According to r²SCAN, gamma-BaAlF5 (space group P21) has a switching barrier upper bound of 190 meV/atom, a polar well depth upper bound of 17.1 meV/atom, an ideal switching field upper bound of 209 MV/cm and a non-polar reference's energy above the crystal of 17.1 meV/atom. At the r²SCAN+rVV10 level, Cl6Eu4O (space group P63mc) shows a switching barrier upper bound of 114 meV/atom, a polar well depth upper bound of 114 meV/atom, an ideal switching field upper bound of 261 MV/cm and a non-polar reference's energy above the crystal of 114 meV/atom.